Calculated properties

## YAgSe₂ (P2₁2₁2₁, no. 19), substitutional N on the Se site, site 4a at 0.23 0.99 0.53
r²SCAN with HSE06 band edges results
acceptor ionization energy (0/−): 0.03 eV
transition level ε(0/−) measured down from the CBM: 2.03 eV

## Sr2MgH6 (P-3m1), H vacancy
r²SCAN with HSE06 band edges results
transition level ε(+/0) measured from the VBM: 2.56 eV
donor ionization energy (+/0): 1.16 eV
acceptor ionization energy (0/−): 3.21 eV
transition level ε(0/−) measured down from the CBM: 0.51 eV